Within r2SCAN, Mg2ReNi6H9 (P-31m) is found to have a unit cell volume of 130.3 Å³ and a number of atoms in the cell of 18.